Crystal, Space group, Functional, Result
Ru2P2S, P2_1/c, r2SCAN+rVV10, volume 14 Å³ per atom
Cs3Fe2Cl9, P6_3/mmc, r2SCAN+U+rVV10, energy above hull 0.0 meV/atom; density 3.47 g/cm³
Zr2InTe4, P2/m, MACE-MPA-0 (machine-learned potential), bulk modulus 22 GPa
GdB3O6 (gadolinium metaborate), P-1, "HSE06, on the structure from r2SCAN", electronic permittivity 2.78